First-principles data

Q: What does hybrid DFT (HSE06) give for the F(O)-v(Si) associate in sinoite (Si₂N₂O) (remark: the host may rearrange around F_O–v_Si(0))?
A: The (0/1-) thermodynamic transition level above the valence band edge is 2.55 eV and the (0/1-) thermodynamic transition level below the conduction band edge is 4.06 eV.

Q: What does r²SCAN+D4 give for Sb₄SiTe₇ [P-3m1]?
A: The mass per unit volume is 6.19 g/cc and the E_hull (compound itself excluded from the hull) is 66 meV per atom.

Task: estimate the DFT (r2SCAN) result for CsPO₂N₂H₄ [P4₃2₁2] (remark: signs depend on the cell's orientation).
Answer: r41 0.06 pm/V

Q: What does r²SCAN+rVV10 give for ThPo₂Cl₂ [C2/m]?
A: The density of states at the Fermi energy including spin-orbit interaction is 0.27 per eV per atom.